compound & space group & functional & volume [Å³ per atom] \\
\hline
Zr$_{2}$SiAsTe$_{2}$ & P$\bar{4}$m2, no. 115 & HSE06+D3(BJ) & 21.0 \\